crystal & space group & theory & conventional cell volume (8 atoms) [Å³] \\
\hline
GaNOZn & Pmc2₁, orthorhombic & vdW-DF-cx & 95.01 \\